First-principles data

According to PBEsol, harmonic, at constant volume, MnNi3Be4 (I4/mmm) (element: Be) has an isochoric heat capacity at T = 298 K from harmonic lattice dynamics (DFT-PBEsol) of 154.4 J/(mol K).
At the PBEsol, harmonic, at constant volume level, Mg2ThSiN4 (I-42m) shows an isochoric heat capacity at T = 298 K from harmonic lattice dynamics (DFT-PBEsol) of 142.4 J/(mol K).
According to PBEsol, harmonic, at constant volume, Cu2 Zn1 Zr1 (Fm-3m) (element: Zn) has an isochoric heat capacity at T = 298 K from harmonic lattice dynamics (DFT-PBEsol) of 95.2 J/(mol K).
According to PBEsol, harmonic, at constant volume, Ba1 Pt1 (P6_3/mmc) has an isochoric heat capacity at T = 298 K from harmonic lattice dynamics (DFT-PBEsol) of 49.2 J/(mol K).
According to PBEsol, harmonic, at constant volume, Cu3 Li1 N2 Na2 (C2/m) has an isochoric heat capacity at T = 298 K from harmonic lattice dynamics (DFT-PBEsol) of 166.4 J/(mol K).
At the PBEsol, harmonic, at constant volume level, Au1 Lu1 Sn1 (F-43m) (element: Au) shows an isochoric heat capacity at T = 298 K from harmonic lattice dynamics (DFT-PBEsol) of 72.9 J/(mol K).
At the PBEsol, harmonic, at constant volume level, RbInSn2Se6 (P1) (element: Rb) shows an isochoric heat capacity at T = 298 K from harmonic lattice dynamics (DFT-PBEsol) of 240 J/(mol K).
At the PBEsol, harmonic, at constant volume level, Cd1 Rb1 Sb1 (P-6m2) (element: Rb) shows an isochoric heat capacity at T = 298 K from harmonic lattice dynamics (DFT-PBEsol) of 73.5 J/(mol K).